DFT results

Formula, Space group, System, Functional, Dilute heat of solution of Cu [eV], Heat of solution of copper at its solubility limit [eV], Misfit volume of Cu [Å³], Enthalpy of solution at saturation relative to that from the pure element [eV]
YTa4C5, I4/m, dilute Cu solute, r2SCAN, 2.28, 2.28, -6.5, 0.00